Simulation summary

Task: estimate the PBEsol+DMFT result for PtV2S4Se2 (P3m1, no. 156) (cell parameters taken from Sn2PtS4Se2).
Answer: electronic heat capacity coefficient γ 126.72 mJ/(mol K²)

Q: What does r2SCAN meta-GGA give for Al3MgY4 (P4/mmm, no. 123)?
A: The energy above hull is 17 meV/atom, the cohesive energy is 4.00 eV/atom, the states at Fermi level is 0.47 per eV per atom, the unenhanced Sommerfeld coefficient is 8.80 mJ/(mol K²) and the density is 3.96 g/cm³.

Q: What does r²SCAN+rVV10 give for ordered SrTe0.25Se0.75 (P2/c, no. 13)?
A: The vibrational entropy (50 K) is 11.4 J/(mol K), the vibrational entropy (100 K) is 33.6 J/(mol K), the vibrational entropy (200 K) is 64.2 J/(mol K), the vibrational entropy (298 K) is 83.2 J/(mol K), the vibrational entropy (600 K) is 117.6 J/(mol K) and the vibrational entropy (1000 K) is 143.0 J/(mol K).

Q: What does r2SCAN meta-GGA give for Y5Ca3 (P4/mmm, no. 123)?
A: The energy above hull is 44 meV/atom, the cohesive energy is 3.31 eV/atom, the states at Fermi level is 0.54 per eV per atom, the unenhanced Sommerfeld coefficient is 10.08 mJ/(mol K²) and the density is 3.18 g/cm³.

Task: estimate the r2SCAN meta-GGA result for Mg5Ge3 (I4/mcm).
Answer: energy above hull 147 meV/atom, cohesive energy 2.71 eV/atom, states at Fermi level 0.33 per eV per atom, unenhanced Sommerfeld coefficient 6.24 mJ/(mol K²) and density 3.54 g/cm³

Task: estimate the r2SCAN meta-GGA result for ZnTiHfC (R3m, no. 160).
Answer: energy above hull 78 meV/atom, cohesive energy 5.65 eV/atom, states at Fermi level 0.50 per eV per atom, unenhanced Sommerfeld coefficient 4.76 mJ/(mol K²), density 8.51 g/cm³ and formation energy with spin-orbit coupling -0.617 eV/atom

Task: estimate the r2SCAN meta-GGA result for MgNb2Ir2 (P4/mbm).
Answer: energy above hull 82 meV/atom, cohesive energy 6.23 eV/atom, states at Fermi level 0.62 per eV per atom, unenhanced Sommerfeld coefficient 7.30 mJ/(mol K²), density 11.42 g/cm³ and formation energy with spin-orbit coupling -0.460 eV/atom

Q: What does PET-OMAD-S (machine-learned potential) give for PtRuW2 (P4/mmm, no. 123)?
A: The lowest optical phonon at the zone centre (negative if imaginary) is 104.6 cm⁻¹, the mean linear thermal expansion coefficient at 300 K is 4.800 10⁻⁶/K, the thermal expansion coefficient across the c axis at 300 K is 3.344 10⁻⁶/K, the thermal expansion coefficient along the c axis at 300 K is 7.713 10⁻⁶/K, the mean Grüneisen parameter at 300 K is 1.638 and the heat capacity at constant pressure at 300 K is 96.20 J/(mol K).

Q: What does r2SCAN meta-GGA give for Cu(AsF6)F (Imma)?
A: The isochoric heat capacity (50 K) is 44.1 J/(mol K), the isochoric heat capacity (100 K) is 84.6 J/(mol K), the isochoric heat capacity (200 K) is 144.0 J/(mol K), the isochoric heat capacity (298 K) is 176.4 J/(mol K), the isochoric heat capacity (600 K) is 209.7 J/(mol K) and the isochoric heat capacity (1000 K) is 218.7 J/(mol K).

Q: What does r2SCAN meta-GGA give for Rh9LaSr2 (R-3m, no. 166)?
A: The energy above hull is 18 meV/atom, the cohesive energy is 5.01 eV/atom, the states at Fermi level is 0.86 per eV per atom, the unenhanced Sommerfeld coefficient is 24.4 mJ/(mol K²) and the density is 9.43 g/cm³.

Q: What does r2SCAN meta-GGA give for Y5MgAl3 (P63/mcm)?
A: The energy above hull is 29 meV/atom, the cohesive energy is 4.01 eV/atom, the states at Fermi level is 0.80 per eV per atom, the unenhanced Sommerfeld coefficient is 17.01 mJ/(mol K²) and the density is 3.94 g/cm³.

Task: estimate the r²SCAN+rVV10 result for Y6PdBi2 (P-62m).
Answer: energy above hull 0.0 meV/atom, cohesive energy 4.70 eV/atom, states at Fermi level 0.59 per eV per atom, unenhanced Sommerfeld coefficient 12.51 mJ/(mol K²), density 6.90 g/cm³ and formation energy with spin-orbit coupling -0.726 eV/atom

Q: What does PET-MAD, harmonic, at constant volume, on a structure that the potential relaxed and DFT didn't give for CaScCF (Pmmn)?
A: The harmonic heat capacity at 298 K by a learned potential is 84.0 J/(mol K).

Q: What does r2SCAN meta-GGA give for Al4Fe5Nb (P4/mmm, no. 123)?
A: The energy above hull is 131 meV/atom, the cohesive energy is 4.57 eV/atom, the states at Fermi level is 0.37 per eV per atom, the unenhanced Sommerfeld coefficient is 8.7 mJ/(mol K²) and the density is 6.19 g/cm³.

Task: estimate the r2SCAN meta-GGA result for Au2CuIn (I-4m2).
Answer: energy above hull 60 meV/atom, cohesive energy 3.39 eV/atom, states at Fermi level 0.28 per eV per atom, unenhanced Sommerfeld coefficient 2.68 mJ/(mol K²), density 14.04 g/cm³ and formation energy with spin-orbit coupling -0.117 eV/atom

Task: estimate the r2SCAN meta-GGA result for Ag2Mg3Sr3 (Pnma, no. 62).
Answer: energy above hull 42 meV/atom, cohesive energy 2.19 eV/atom, states at Fermi level 0.68 per eV per atom, unenhanced Sommerfeld coefficient 12.80 mJ/(mol K²) and density 3.72 g/cm³

Experiment gives TaSi2 (P6222) a Sommerfeld coefficient of 3.21 mJ/(mol K²) (low-temperature specific heat).
Task: estimate the Eliashberg theory (on r²SCAN's linear response, with PBEsol's spin-orbit correction) result for TaSi2 (I4/mmm, no. 139) (spin-orbit: if heavy).
Answer: superconducting temperature by isotropic Eliashberg theory in r2SCAN, with any correction for spin-orbit coupling 0.0 K, superconducting temperature by anisotropic Eliashberg theory in r2SCAN, with any correction for spin-orbit coupling 0.0 K, electron-phonon coupling λ in r2SCAN, with any correction for spin-orbit coupling 0.31, logarithmic mean energy of the phonons that couple in r2SCAN, with any correction for spin-orbit coupling 25.6 meV, Sommerfeld coefficient γ in r2SCAN, with any correction for spin-orbit coupling 2.41 mJ/(mol K²) and product of λ and the phonons' mean square energy in r2SCAN, with any correction for spin-orbit coupling 295 meV²

Q: What does PBEsol+DMFT give for rhombohedral CuLaO3 (uniaxial [0001] strain of -2.4%)?
A: The electronic heat capacity coefficient γ is 3.670 mJ/(mol K²).

Q: What does r²SCAN+U give for CoCu2O3 (Pmmn, no. 59)?
A: The vibrational entropy (50 K) is 7.8 J/(mol K), the vibrational entropy (100 K) is 32.4 J/(mol K), the vibrational entropy (200 K) is 85.8 J/(mol K), the vibrational entropy (298 K) is 130.2 J/(mol K), the vibrational entropy (600 K) is 223.8 J/(mol K) and the vibrational entropy (1000 K) is 297.6 J/(mol K).

Task: estimate the r²SCAN+rVV10 result for LuO2H2Cl (P2_1/m, no. 11).
Answer: vibrational entropy (50 K) 9.0 J/(mol K), vibrational entropy (100 K) 29.4 J/(mol K), vibrational entropy (200 K) 71.4 J/(mol K), vibrational entropy (298 K) 106.8 J/(mol K), vibrational entropy (600 K) 184.8 J/(mol K) and vibrational entropy (1000 K) 249.0 J/(mol K)

Q: What does PBEsol+DMFT give for Nb10SnPb (C2/m) (-2.25% uniaxial strain along [100], other dimensions held)?
A: The electronic heat capacity coefficient γ is 27.65 mJ/(mol K²).

Q: What does r2SCAN meta-GGA give for Sc2IrPd3Si4 (P-4m2)?
A: The energy above hull is 75 meV/atom, the cohesive energy is 5.45 eV/atom, the states at Fermi level is 0.38 per eV per atom, the unenhanced Sommerfeld coefficient is 9.0 mJ/(mol K²), the density is 7.44 g/cm³ and the formation energy with spin-orbit coupling is -0.830 eV/atom.

Task: estimate the PBEsol+DMFT result for RuGaC (P21/m).
Answer: electronic heat capacity coefficient γ 3.327 mJ/(mol K²)

Task: estimate the r2SCAN meta-GGA result for AuPd6Ba2Ge (C2/m, no. 12).
Answer: energy above hull 28 meV/atom, cohesive energy 4.18 eV/atom, states at Fermi level 0.33 per eV per atom, unenhanced Sommerfeld coefficient 7.7 mJ/(mol K²), density 8.87 g/cm³ and formation energy with spin-orbit coupling -0.579 eV/atom

Q: What does r2SCAN meta-GGA give for Ba3AuSn3 (C2/m)?
A: The energy above hull is 29 meV/atom, the cohesive energy is 3.56 eV/atom, the states at Fermi level is 0.40 per eV per atom, the unenhanced Sommerfeld coefficient is 6.65 mJ/(mol K²), the density is 6.33 g/cm³ and the formation energy with spin-orbit coupling is -0.804 eV/atom.

Q: What does r2SCAN meta-GGA give for MgSnO3 (R32)?
A: The lowest optical phonon at the zone centre (negative if imaginary) is 202.7 cm⁻¹, the mean linear thermal expansion coefficient at 300 K is 6.839 10⁻⁶/K, the mean Grüneisen parameter at 300 K is 1.264, the heat capacity at constant pressure at 300 K is 93.45 J/(mol K) and the entropy at 298.15 K is 79.55 J/(mol K).

Q: What does r²SCAN+rVV10 give for BaS3 (P2_12_12, no. 18)?
A: The isochoric heat capacity (50 K) is 36.4 J/(mol K), the isochoric heat capacity (100 K) is 63.2 J/(mol K), the isochoric heat capacity (200 K) is 84.0 J/(mol K), the isochoric heat capacity (298 K) is 91.2 J/(mol K), the isochoric heat capacity (600 K) is 97.6 J/(mol K) and the isochoric heat capacity (1000 K) is 98.8 J/(mol K).

Task: estimate the r2SCAN meta-GGA result for AlFe14V (Cmmm, no. 65).
Answer: energy above hull 16 meV/atom, cohesive energy 4.67 eV/atom, states at Fermi level 0.54 per eV per atom, unenhanced Sommerfeld coefficient 20.2 mJ/(mol K²) and density 7.49 g/cm³

Task: estimate the r²SCAN+rVV10 result for amorphous 42Ga2O3-26.1In2O3-31.9WO3 (mol%) (remark: a learned potential made the glass).
Answer: vibrational entropy at 300 K 2.51 k_B per atom and zero-point energy 69.4 meV/atom

Task: estimate the PBEsol+DMFT result for orthorhombic NiYO3 perovskite.
Answer: electronic heat capacity coefficient γ 12.970 mJ/(mol K²)

Task: estimate the r2SCAN meta-GGA result for PtAl with 4 of 12 Al atoms replaced by Ga.
Answer: volume change on forming from the elements -9.44 %, heat of formation -0.966 eV/atom and energy above competing phases -0.00022 eV/atom

Q: What does r²SCAN+rVV10 give for CrPSe3S (C2/m, no. 12)?
A: The vibrational entropy (50 K) is 21.0 J/(mol K), the vibrational entropy (100 K) is 60.6 J/(mol K), the vibrational entropy (200 K) is 130.8 J/(mol K), the vibrational entropy (298 K) is 181.2 J/(mol K), the vibrational entropy (600 K) is 279.6 J/(mol K) and the vibrational entropy (1000 K) is 355.2 J/(mol K).